First-principles data

| Formula | Space group | Case | Theory | Remark | Bulk modulus B [GPa] | measured |
|---|---|---|---|---|---|---|
| Ba2RhAg2 | C2/m | - | DFT (r2SCAN) | - | 33 | - |
| HfZr2Pd4As4 | Pm | - | DFT (r2SCAN) | - | 136 | - |
| FeSi2 | Fm-3m | - | DFT (r2SCAN) | - | 150 | FeSi2 (Cmce): bulk modulus 243.5 GPa |
| orthorhombic ordered Mg₁.₅Zn₄.₅Ga | Immm | - | DFT (r2SCAN) | - | 70 | - |
| Zr6AlSb2 | P-62m | - | DFT (r2SCAN) | - | 113 | - |
| tetragonal Ta₂FePd | P4/mmm | - | DFT (r2SCAN) | - | 208 | - |
| delafossite CoPdO2 | R-3m | - | vdW-DF2 | - | 169 | bulk modulus 224 GPa (delafossite, 3rd-order Birch-Murnaghan fit, high-pressure XRD) |
| orthorhombic CaAg₆Cd₆ | Immm | - | r2SCAN+rVV10 | - | 80 | - |
| rhombohedral Zr₂SbS | R3m | - | DFT (r2SCAN) | - | 119 | - |
| Ti4VSiSb2 | I4/mcm | - | DFT (r2SCAN) | - | 128 | - |
| triclinic SrY₂Si₃O₁₀ | P1̄ | - | DFT (r2SCAN) | - | 98 | - |
| tetragonal Ti₃As | P4₂/n | - | DFT (r2SCAN) | - | 139 | - |
| FeGe2 | P42/mnm | - | DFT (PBEsol) | - | 131 | - |
| trigonal Ba₂IrZn₆ | P3̄m1 | - | PET-OMat-S (machine-learned potential) | doubtful: it relaxed to a cell whose proportions differ from the given one's by over 8% | 32 | - |
| monoclinic Ca₂Mn₂SbAsH₂ | P2₁/m | 2/2 superlattice | SevenNet-l3i5 (machine-learned potential) | not the ground state | 27 | - |
| cubic ordered Mg₀.₅Zn₀.₅Y₂O₄ | F4̄3m | - | MACE-MPA-0 (machine-learned potential) | - | 127 | - |